{"formula": "MnRuAs₂ (manganese ruthenium arsenide)", "sg": "Pmn2₁, No. 31", "xc": "r2SCAN meta-GGA", "remark": "metallic, and in good metals electrons carry most of the heat", "K/G": 1.91, "longitudinal acoustic velocity [km s⁻¹]": 4.99, "shear-wave speed cs [km s⁻¹]": 2.77, "average sound velocity [km s⁻¹]": 3.09, "T_Debye [K]": 367, "minimum phonon thermal conductivity [W m-1 K-1]": 0.94}
{"formula": "ordered TiTe₀.₅S₁.₅", "sg": "Pm, No. 6", "xc": "r2SCAN+rVV10", "remark": "metallic, and in good metals electrons carry most of the heat", "K/G": 1.54, "longitudinal acoustic velocity [km s⁻¹]": 3.88, "shear-wave speed cs [km s⁻¹]": 2.29, "average sound velocity [km s⁻¹]": 2.54, "T_Debye [K]": 271, "minimum phonon thermal conductivity [W m-1 K-1]": 0.60}
{"formula": "Ga₂Ir₂MnTi₂Mg", "sg": "P4̄m2, No. 115", "xc": "r2SCAN meta-GGA", "remark": "metallic, and in good metals electrons carry most of the heat", "K/G": 3.04, "longitudinal acoustic velocity [km s⁻¹]": 4.96, "shear-wave speed cs [km s⁻¹]": 2.37, "average sound velocity [km s⁻¹]": 2.67, "T_Debye [K]": 324, "minimum phonon thermal conductivity [W m-1 K-1]": 0.90}
{"formula": "KSc₂F₇ (potassium scandium fluoride)", "sg": "Cmmm, No. 65", "xc": "r2SCAN meta-GGA", "K/G": 2.16, "longitudinal acoustic velocity [km s⁻¹]": 6.54, "shear-wave speed cs [km s⁻¹]": 3.50, "average sound velocity [km s⁻¹]": 3.91, "T_Debye [K]": 483, "minimum phonon thermal conductivity [W m-1 K-1]": 1.3}